Computed values

crystal; symmetry; system; method; remark; result
CuPt-ordered GaAlAs2; R3m; O dopant on an As site (O_As), 3a site (0, 0, 0.12), most favorable growth conditions for the defect; r2SCAN with HSE06 band edges; further charges may be stable; "formation energy at the VBM for charge state +1 1.80 eV; formation energy at the VBM for charge state 0 2.94 eV; formation energy at the VBM for charge state -1 4.01 eV"
NaCrF6; Pnma; -; r2SCAN+U; -; "electron effective mass along c 5.5 mₑ; me* along b 9.6 mₑ"
Hf2InC MAX phase; P63/mmc; -; the Boltzmann equation for a metal (r2SCAN, scaled by Ziman's formula, with PBEsol's spin-orbit correction); -; phonon-limited resistivity at 77 K from the Ziman formula (r2SCAN, including any spin-orbit correction) 2.00 μΩ cm
Fe2O2(TeO3); P21/c; -; r2SCAN+U; -; "E_above_hull 1 meV per atom; mass per unit volume 5.25 g/cm3; DFT+SOC formation energy -1.491 eV atom⁻¹"
MgHg2S3; Imm2; Hg on S's site, site 4d at 0 0.16 0.25, in the growth that favours it most; r2SCAN+rVV10 with HSE06 band edges; From another starting structure this defect rearranged the whole cell, so a lower form exists, its energies are upper limits, and its levels may be wrong; formation energy ΔEf with the Fermi level at the center of the bandgap 0.84 eV
La2SF4; R-3m; -; r²SCAN; without LO-TO splitting; highest phonon wavenumber at q = 0 (without LO–TO splitting) 365 cm-1
Cd2OTe; I-42d; electrons; r2SCAN+SOC; The undoped crystal's own electrons and holes change the coefficient by 10 μV/K or more up to 10¹⁸ per cm³ at 300 K, up to 10¹⁹ at 600 K and up to 10¹⁹ at 900 K, and the second set's often at heavier doping and lower temperature too. Those values hang on the gap, and on giving electrons and holes the same relaxation time. r2SCAN usually makes a gap too narrow. HSE06 gives these bands a gap of 0.41 eV; "maximum PF/τ at room temperature 0.69 ×10¹⁰ W/(m K² s); maximum PF/τ at 600 K 2.2 ×10¹⁰ W/(m K² s); maximum PF/τ at 900 K 4.4 ×10¹⁰ W/(m K² s)"
AgBi2InSe5; Cmc21; -; r2SCAN+rVV10 shifted to the HSE06 gap; -; "refractive index along the a axis at 589 nm 4.23; index of refraction for b-polarized light (589 nm) 4.44; real part of the refractive index for E ∥ c at 589 nm 4.08"
Pt3Au2; P-3m1; +2% biaxial strain in the (11-20) plane; PET-OMAD-S (machine-learned potential); -; lowest zone-center optical phonon frequency (negative if imaginary) 20.14 cm-1
La3Pd4Au2; C2/m; -; r²SCAN; -; D(EF) 0.47 per eV per atom
LiBaScTe3; Cmcm; -; r2SCAN+rVV10; -; "electron effective mass me* along the a direction 0.30 mₑ; me* along b 0.76 mₑ; electron effective mass along c 0.96 mₑ"
Tb3FeAlS7; P63; -; r²SCAN; -; "mh* (ab plane) 12 mₑ; effective mass of holes in the c direction 1.8 mₑ"
BeP2 (beryllium diphosphide); C2/c; -; perturbation theory (r2SCAN); -; electronic contribution to the dielectric constant as entered in AMSET 9.1
SrGe2O3S2; P21/c; -; r²SCAN; -; "ratio of bulk to shear moduli (K/G) 2.01; vl 4.32 km/s; shear-wave speed cs 2.36 km/s; average speed of sound 2.64 km/s; Debye characteristic temperature 296 K; κph,min 0.72 W/(m K)"
GeSe (germanium selenide); Cmcm; -; rev-vdW-DF2; -; "calculated difference between the minimum direct gap and the fundamental band gap of the freestanding monolayer 0.00 eV; monolayer ionization potential 4.52 eV; vacuum potential step across an isolated monolayer 0.00 eV; calculated ΔEg (free-standing 1L − bulk) 0.47 eV; net magnetic moment per unit area of a freestanding monolayer 0 μB per nm²"
La2AlSi2; Pbam; -; r²SCAN; -; "optical reflectivity R at 450 nm 51 %; optical reflectivity R at 550 nm 56 %; optical reflectivity R at 633 nm 56 %; optical reflectivity R at 650 nm 55 %"